Simulation summary

We ran r2SCAN+rVV10 on Sc3SI4Br3 (P3m1) and found that its nearest neighbours (Sc–S) is 2.49 Å, its nearest neighbours (Sc–Br) is 2.66 Å and its nearest neighbours (Sc–I) is 2.88 Å.

We ran DFT-r2SCAN on FePd3 (I4/mmm) and found that its nearest neighbours (Fe–Pd) is 2.72 Å and its nearest neighbours (Pd–Pd) is 2.72 Å.

When L21 SmCu2In is calculated with DFT-r2SCAN, the nearest neighbours (Cu–In) is 2.89 Å and the nearest neighbours (Sm–Cu) is 2.89 Å.

When CrNi14Al (P4/mmm) is calculated with DFT-r2SCAN, the nearest neighbours (Ni–Ni) is 2.46 Å, the nearest neighbours (Cr–Ni) is 2.48 Å and the nearest neighbours (Ni–Al) is 2.48 Å.